DFT results

Task: estimate the r2SCAN with spin–orbit coupling result for TeSe4 (No. 9) (remark: The undoped crystal's own electrons and holes change the coefficient by 10 μV/K or more up to 10¹⁸ per cm³ at 600 K and up to 10¹⁹ at 900 K, and the second set's often at heavier doping and lower temperature too. Those values hang on the gap, and on giving electrons and holes the same relaxation time. r2SCAN usually makes a gap too narrow. HSE06 gives these bands a gap of 1.09 eV).
Answer: S (undoped, highest-σ direction, 600 K) 297 uV/K, S (undoped, highest-σ direction, 900 K) 229 uV/K, intrinsic thermopower along the second most conductive direction at 600 K 245 uV/K, intrinsic thermopower along the second most conductive direction at 900 K 194 uV/K, thermopower S at 600 K (undoped, direction of third-highest electrical conductivity) -625 uV/K and thermopower S at 900 K (undoped, direction of third-highest electrical conductivity) -406 uV/K

Task: estimate the r2SCAN with spin–orbit coupling result for AgInTe2 (silver indium telluride) (No. 33) (remark: The undoped crystal's own electrons and holes change the coefficient by 10 μV/K or more up to 10¹⁸ per cm³ at 600 K and up to 10¹⁹ at 900 K, and the second set's often at heavier doping and lower temperature too. Those values, of which some even have their sign reversed, hang on the gap, and on giving electrons and holes the same relaxation time. r2SCAN usually makes a gap too narrow. HSE06 gives these bands a gap of 0.85 eV).
Answer: Sc (undoped, 300 K) -729 uV/K, Sc (undoped, 600 K) -354 uV/K and Sc (undoped, 900 K) -233 uV/K

Task: estimate the HSE06 with spin–orbit coupling result for YAg3Te3 (yttrium silver telluride) (No. 148).
Answer: thermoelectric power of the undoped crystal parallel to the a axis at 900 K 425 uV/K and Sc (undoped, 900 K) 202 uV/K

Q: What does HSE06 with spin–orbit coupling give for AuGa5Te8 (gold gallium telluride) (No. 5)?
A: The S (undoped, highest-σ direction, 300 K) is -321 uV/K, the S (undoped, highest-σ direction, 600 K) is -264 uV/K, the S (undoped, highest-σ direction, 900 K) is -210 uV/K, the intrinsic thermopower along the second most conductive direction at 300 K is -225 uV/K, the intrinsic thermopower along the second most conductive direction at 600 K is -121 uV/K and the intrinsic thermopower along the second most conductive direction at 900 K is -91 uV/K.

Task: estimate the HSE06 with spin–orbit coupling result for WMo2Se6 (P3m1).
Answer: undoped Seebeck coefficient at 900 K 45 uV/K

Q: What does HSE06 with spin–orbit coupling give for 1T-TiS2 (P-3m1)?
A: The thermoelectric power of the undoped crystal parallel to the a axis at 300 K is 437 uV/K, the thermoelectric power of the undoped crystal parallel to the a axis at 600 K is 194 uV/K, the thermoelectric power of the undoped crystal parallel to the a axis at 900 K is 106 uV/K, the Sc (undoped, 300 K) is -551 uV/K, the Sc (undoped, 600 K) is 16 uV/K and the Sc (undoped, 900 K) is 204 uV/K.

Q: What does r2SCAN with spin–orbit coupling give for BaAu2SnSeS3 (No. 1) (remark: The undoped crystal's own electrons and holes change the coefficient by 10 μV/K or more up to 10¹⁸ per cm³ at 900 K, and the second set's often at heavier doping and lower temperature too. Those values hang on the gap, and on giving electrons and holes the same relaxation time. r2SCAN usually makes a gap too narrow. HSE06 gives these bands a gap of 1.42 eV)?
A: The undoped Seebeck coefficient at 600 K is -115 uV/K and the undoped Seebeck coefficient at 900 K is 8 uV/K.

Task: estimate the r2SCAN with spin–orbit coupling result for Ti2Pt2GaSb (titanium platinum gallium antimonide) (No. 122) (remark: The undoped crystal's own electrons and holes change the coefficient by 10 μV/K or more up to 10¹⁸ per cm³ at 600 K and up to 10¹⁹ at 900 K, and the second set's often at heavier doping and lower temperature too. Those values hang on the gap, and on giving electrons and holes the same relaxation time. HSE06 gives these bands a gap of 1.34 eV).
Answer: undoped Seebeck coefficient at 600 K -179 uV/K and undoped Seebeck coefficient at 900 K -81 uV/K

Q: What does HSE06 with spin–orbit coupling give for RhBi2 intermetallic (No. 14)?
A: The undoped Seebeck coefficient at 300 K is 34 uV/K, the undoped Seebeck coefficient at 600 K is 14 uV/K and the undoped Seebeck coefficient at 900 K is -2 uV/K.

Q: What does HSE06 with spin–orbit coupling give for Ca2Sn (Pnma)?
A: The Sc (undoped, 600 K) is -227 uV/K and the Sc (undoped, 900 K) is -177 uV/K.

Q: What does HSE06 with spin–orbit coupling give for CuGe2P3 (No. 9)?
A: The thermopower S at 300 K (undoped, direction of third-highest electrical conductivity) is -662 uV/K, the thermopower S at 600 K (undoped, direction of third-highest electrical conductivity) is -375 uV/K and the thermopower S at 900 K (undoped, direction of third-highest electrical conductivity) is -245 uV/K.

Q: What does r2SCAN with spin–orbit coupling give for Ag3SbS4 (No. 31) (remark: The undoped crystal's own electrons and holes change the coefficient by 10 μV/K or more up to 10¹⁸ per cm³ at 600 K and up to 10¹⁹ at 900 K, and the second set's often at heavier doping and lower temperature too. Those values, of which some even have their sign reversed, hang on the gap, and on giving electrons and holes the same relaxation time. r2SCAN usually makes a gap too narrow. HSE06 gives these bands a gap of 1.20 eV)?
A: The thermoelectric power of the undoped crystal parallel to the a axis at 600 K is -285 uV/K, the thermoelectric power of the undoped crystal parallel to the a axis at 900 K is -202 uV/K, the Seebeck coefficient along b at zero doping and T = 300 K is -762 uV/K, the Seebeck coefficient along b at zero doping and T = 600 K is -393 uV/K and the Seebeck coefficient along b at zero doping and T = 900 K is -267 uV/K.

Task: estimate the r2SCAN with spin–orbit coupling result for Ca5As3F (No. 140).
Answer: thermoelectric power of the undoped crystal parallel to the a axis at 600 K 237 uV/K, thermoelectric power of the undoped crystal parallel to the a axis at 900 K 162 uV/K, Sc (undoped, 600 K) -634 uV/K and Sc (undoped, 900 K) -508 uV/K

Task: estimate the r2SCAN with spin–orbit coupling result for Cu2InAlSe2S2 (P1) (remark: The undoped crystal's own electrons and holes change the coefficient by 10 μV/K or more up to 10¹⁸ per cm³ at 900 K, and the second set's often at heavier doping and lower temperature too. Those values hang on the gap, and on giving electrons and holes the same relaxation time. r2SCAN usually makes a gap too narrow. HSE06 gives these bands a gap of 1.71 eV).
Answer: undoped Seebeck coefficient at 600 K -562 uV/K and undoped Seebeck coefficient at 900 K -383 uV/K

Task: estimate the r2SCAN with spin–orbit coupling result for ordered Na0.5Li1.5Si3 (No. 62) (remark: The undoped crystal's own electrons and holes change the coefficient by 10 μV/K or more up to 10¹⁸ per cm³ at 300 K, up to 10¹⁹ at 600 K and up to 10²⁰ at 900 K, and the second set's often at heavier doping and lower temperature too. Those values hang on the gap, and on giving electrons and holes the same relaxation time. r2SCAN usually makes a gap too narrow. HSE06 gives these bands a gap of 0.47 eV).
Answer: Sc (undoped, 300 K) 62 uV/K and Sc (undoped, 600 K) 30 uV/K

Task: estimate the r2SCAN with spin–orbit coupling result for Ag3CrO4Cl (No. 129) (remark: The undoped crystal's own electrons and holes change the coefficient by 10 μV/K or more up to 10¹⁸ per cm³ at 900 K, and the second set's often at heavier doping and lower temperature too. Those values hang on the gap, and on giving electrons and holes the same relaxation time. r2SCAN usually makes a gap too narrow. HSE06 gives these bands a gap of 2.25 eV).
Answer: thermoelectric power of the undoped crystal parallel to the a axis at 900 K -336 uV/K and Sc (undoped, 900 K) 545 uV/K

Task: estimate the HSE06 with spin–orbit coupling result for Au2P3 (gold phosphide) (No. 12).
Answer: thermopower S at 300 K (undoped, direction of third-highest electrical conductivity) 25 uV/K, thermopower S at 600 K (undoped, direction of third-highest electrical conductivity) -7 uV/K and thermopower S at 900 K (undoped, direction of third-highest electrical conductivity) -41 uV/K

Task: estimate the r2SCAN with spin–orbit coupling result for Al4SiC4 (P63mc).
Answer: thermoelectric power of the undoped crystal parallel to the a axis at 900 K -580 uV/K

Task: estimate the HSE06 with spin–orbit coupling result for Cs2Pd3Se4 (Fmmm).
Answer: thermoelectric power of the undoped crystal parallel to the a axis at 900 K -148 uV/K, Seebeck coefficient along b at zero doping and T = 900 K 147 uV/K and Sc (undoped, 900 K) -1043 uV/K

Task: estimate the HSE06 with spin–orbit coupling result for MgTiRhAl (F-43m).
Answer: undoped Seebeck coefficient at 600 K 66 uV/K and undoped Seebeck coefficient at 900 K 61 uV/K

Task: estimate the r2SCAN with spin–orbit coupling result for ordered In0.5Al0.5S (No. 15) (remark: The undoped crystal's own electrons and holes change the coefficient by 10 μV/K or more up to 10¹⁸ per cm³ at 600 K and up to 10¹⁹ at 900 K, and the second set's often at heavier doping and lower temperature too. Those values hang on the gap, and on giving electrons and holes the same relaxation time. r2SCAN usually makes a gap too narrow. HSE06 gives these bands a gap of 0.92 eV).
Answer: S (undoped, highest-σ direction, 600 K) -192 uV/K, S (undoped, highest-σ direction, 900 K) -146 uV/K, intrinsic thermopower along the second most conductive direction at 600 K -154 uV/K, intrinsic thermopower along the second most conductive direction at 900 K -81 uV/K, thermopower S at 600 K (undoped, direction of third-highest electrical conductivity) -52 uV/K and thermopower S at 900 K (undoped, direction of third-highest electrical conductivity) -32 uV/K

Task: estimate the HSE06 with spin–orbit coupling result for BiSiTe3 (No. 162).
Answer: undoped Seebeck coefficient at 300 K -304 uV/K, undoped Seebeck coefficient at 600 K -168 uV/K and undoped Seebeck coefficient at 900 K -94 uV/K

Task: estimate the r2SCAN with spin–orbit coupling result for CaBiO3 (calcium bismuth oxide) (No. 146) (remark: The undoped crystal's own electrons and holes change the coefficient by 10 μV/K or more up to 10¹⁹ per cm³ at 900 K, and the second set's often at heavier doping and lower temperature too. Those values hang on the gap, and on giving electrons and holes the same relaxation time. r2SCAN usually makes a gap too narrow. HSE06 gives these bands a gap of 1.66 eV).
Answer: undoped Seebeck coefficient at 600 K -428 uV/K and undoped Seebeck coefficient at 900 K -312 uV/K

Q: What does r2SCAN with spin–orbit coupling give for BaMgSnSb2 (Cmc21) (remark: The undoped crystal's own electrons and holes change the coefficient by 10 μV/K or more up to 10²¹ per cm³ at 300 K, up to 10²¹ at 600 K and up to 10²¹ at 900 K, and the second set's often at heavier doping and lower temperature too. Those values, of which some even have their sign reversed, hang on the overlap, and on giving electrons and holes the same relaxation time. r2SCAN can close a real gap. HSE06 gives these bands no gap)?
A: The undoped Seebeck coefficient at 300 K is -4 uV/K, the undoped Seebeck coefficient at 600 K is -12 uV/K and the undoped Seebeck coefficient at 900 K is -20 uV/K.

Task: estimate the r2SCAN with spin–orbit coupling result for SrSi7P10 (No. 1) (remark: The undoped crystal's own electrons and holes change the coefficient by 10 μV/K or more up to 10¹⁹ per cm³ at 900 K, and the second set's often at heavier doping and lower temperature too. Those values hang on the gap, and on giving electrons and holes the same relaxation time. r2SCAN usually makes a gap too narrow. HSE06 gives these bands a gap of 1.36 eV).
Answer: S (undoped, highest-σ direction, 600 K) -553 uV/K, S (undoped, highest-σ direction, 900 K) -441 uV/K, intrinsic thermopower along the second most conductive direction at 600 K -743 uV/K, intrinsic thermopower along the second most conductive direction at 900 K -552 uV/K, thermopower S at 600 K (undoped, direction of third-highest electrical conductivity) -387 uV/K and thermopower S at 900 K (undoped, direction of third-highest electrical conductivity) -391 uV/K

Task: estimate the r2SCAN with spin–orbit coupling result for Hf2ZrNi4Bi2Sb2 (I-42m) (remark: The undoped crystal's own electrons and holes change the coefficient by 10 μV/K or more up to 10¹⁸ per cm³ at 600 K and up to 10¹⁹ at 900 K, and the second set's often at heavier doping and lower temperature too. Those values, of which some even have their sign reversed, hang on the gap, and on giving electrons and holes the same relaxation time. HSE06 gives these bands a gap of 0.61 eV).
Answer: undoped Seebeck coefficient at 300 K 187 uV/K, undoped Seebeck coefficient at 600 K 27 uV/K and undoped Seebeck coefficient at 900 K -53 uV/K

Q: What does HSE06 with spin–orbit coupling give for Pd3PtS4 (palladium platinum sulfide) (No. 84)?
A: The thermoelectric power of the undoped crystal parallel to the a axis at 600 K is -697 uV/K, the thermoelectric power of the undoped crystal parallel to the a axis at 900 K is -520 uV/K, the Sc (undoped, 600 K) is 471 uV/K and the Sc (undoped, 900 K) is 306 uV/K.

Q: What does HSE06 with spin–orbit coupling give for AuSn2As3 (gold tin arsenide) (No. 9)?
A: The undoped Seebeck coefficient at 300 K is -12 uV/K, the undoped Seebeck coefficient at 600 K is -35 uV/K and the undoped Seebeck coefficient at 900 K is -47 uV/K.

Q: What does r2SCAN with spin–orbit coupling give for La3BiTe3 (lanthanum bismuth telluride) (No. 148) (remark: The undoped crystal's own electrons and holes change the coefficient by 10 μV/K or more up to 10¹⁹ per cm³ at 600 K and up to 10²⁰ at 900 K, and the second set's often at heavier doping and lower temperature too. Those values, of which some even have their sign reversed, hang on the gap, and on giving electrons and holes the same relaxation time. r2SCAN usually makes a gap too narrow. HSE06 gives these bands a gap of 0.49 eV)?
A: The undoped Seebeck coefficient at 300 K is -98 uV/K, the undoped Seebeck coefficient at 600 K is -75 uV/K and the undoped Seebeck coefficient at 900 K is -82 uV/K.

Q: What does HSE06 with spin–orbit coupling give for CsCuZrSe3 (cesium copper zirconium selenide) (No. 63)?
A: The undoped Seebeck coefficient at 600 K is 123 uV/K.

Task: estimate the HSE06 with spin–orbit coupling result for BiSb3S6 (No. 11).
Answer: S (undoped, highest-σ direction, 600 K) -732 uV/K, S (undoped, highest-σ direction, 900 K) -462 uV/K, intrinsic thermopower along the second most conductive direction at 600 K -555 uV/K, intrinsic thermopower along the second most conductive direction at 900 K -310 uV/K, thermopower S at 600 K (undoped, direction of third-highest electrical conductivity) -338 uV/K and thermopower S at 900 K (undoped, direction of third-highest electrical conductivity) -136 uV/K

Task: estimate the r2SCAN with spin–orbit coupling result for LaRhO3 (Pnma) (remark: The undoped crystal's own electrons and holes change the coefficient by 10 μV/K or more up to 10¹⁸ per cm³ at 600 K and up to 10¹⁹ at 900 K, and the second set's often at heavier doping and lower temperature too. Those values, of which some even have their sign reversed, hang on the gap, and on giving electrons and holes the same relaxation time. r2SCAN usually makes a gap too narrow. HSE06 gives these bands a gap of 2.12 eV).
Answer: undoped Seebeck coefficient at 600 K -209 uV/K and undoped Seebeck coefficient at 900 K -238 uV/K